Calculated properties

[r2SCAN+rVV10] AgSrBaSb (F-43m): E_above_hull = 82 meV/atom, cohesive energy (E_coh) = 3.35 eV/atom, crystallographic density D_x = 5.72 g/cm3, formation enthalpy with spin-orbit coupling = -0.821 eV/atom
[r2SCAN+U] Fe3Ni2P6TeO24 (R3): E_above_hull = 48 meV/atom, crystallographic density D_x = 3.74 g/cm3, formation enthalpy with spin-orbit coupling = -2.032 eV/atom